Calculated properties

## HfW2O8 (P-3m1), -2% biaxial strain in the (0001) plane
HSE06+BSE results
binding energy of the lowest direct exciton: 1.298 eV
energy of the lowest bright exciton: 3.930 eV
refractive index at 589 nm with excitons: 2.020